compound, space group, method, unit-cell volume (16 atoms) [Å³]
In2AgZn, "Fm-3m, No. 225", rev-vdW-DF2, 348.3